crystal  space group  functional  remark  result
Ce3NiSb6  C2/m  DFT-r2SCAN  -  net magnetic moment 0.68 μB/formula unit
CoZnSn  Pnma, #62  DFT-r2SCAN  -  magnetic moment 0.00 μB per formula unit
As4O4Cl12  P-1, #2  DFT-r2SCAN  -  net moment 0.00 μB/formula unit
Mg4CdS5  C2/m  r²SCAN+rVV10  -  magnetic moment per formula unit 0.00 μB
C26H26Cu2N8O8  P-1, #2  r²SCAN+rVV10  -  net magnetic moment per f.u. 1.00 μB
MgWF6  R-3, #148  DFT-r2SCAN  the magnetic order is undecided  net magnetic moment 2.0 μB/formula unit
WV3Se8  Cm, #8  v2-sregTM  other calculations of this phase find no net moment  net magnetic moment per f.u. 2.25 μB
stannite Cu2CdSiTe4  -  DFT-HSE06  -  magnetic moment per formula unit 0.00 μB
NiAs-type MgS  P63/mmc  r²SCAN+rVV10  -  total magnetic moment 0.00 μB/formula unit
CoAsTe  P212121, #19  DFT-r2SCAN  -  total magnetic moment per formula unit 0.00 μB
Fe2As2O7  C2/m, #12  DFT (LDA)  another spin order may be lower  total magnetic moment 8.02 μB/formula unit
Rb2Os3O13  C2  DFT-r2SCAN  -  magnetic moment per formula unit 0.00 μB
Hf2MoO7  R3m, #160  r²SCAN+rVV10  -  net magnetic moment 0.00 μB per formula unit
CoSb2O6  P42/mnm, #136  LAK  in its own antiferromagnetic order  magnetic moment 0.00 μB per formula unit
CaBeF4  P6422  DFT-PBE  -  magnetic moment 0.00 μB/formula unit
Pb3Zn3WO6(PO4)2  P321, #150  r²SCANh  -  net magnetic moment 0.00 μB per formula unit